DFT results

ordered Ta$_{0.5}$Nb$_{0.5}$W (space group C2/m, #12)
functional: DFT-HSE06
heat of formation: -0.04 eV/atom

Cu$_2$ZnSnTe$_2$Se$_2$ (space group Fmm2, #42)
functional: r²SCAN+SOC
remark: The undoped crystal's own electrons and holes change the coefficient by 10 μV/K or more up to 10²⁰ per cm³ at 300 K, up to 10²⁰ at 600 K and up to 10²¹ at 900 K, and the second set's often at heavier doping and lower temperature too. Those values hang on the overlap, and on giving electrons and holes the same relaxation time. r2SCAN can close a real gap. HSE06 gives these bands a gap of 0.19 eV
intrinsic electrical conductivity in the a direction divided by the relaxation time at room temperature: 12 ×10¹⁸ per Ω m s
intrinsic electrical conductivity in the a direction divided by the relaxation time at 600 K: 14 ×10¹⁸ per Ω m s
intrinsic electrical conductivity in the a direction divided by the relaxation time at 900 K: 18 ×10¹⁸ per Ω m s
intrinsic electrical conductivity in the b direction divided by the relaxation time at room temperature: 6.6 ×10¹⁸ per Ω m s
intrinsic electrical conductivity in the b direction divided by the relaxation time at 600 K: 7.9 ×10¹⁸ per Ω m s
intrinsic electrical conductivity in the b direction divided by the relaxation time at 900 K: 10 ×10¹⁸ per Ω m s

CaCu$_2$Zn$_2$ (space group I4/mmm, #139)
functional: DFT-r2SCAN
3d-projected local density of states at the Fermi level per eV per calcium atom: 0.54
3d-projected local density of states at the Fermi level per eV per copper atom: 0.082
3d-projected local density of states at the Fermi level per eV per zinc atom: 0.007

LiBa$_2$GaS$_4$ (space group P2$_1$/m, #11)
functional: r²SCAN+rVV10
specific heat at constant volume at 298 K: 0.381 J g⁻¹ K⁻¹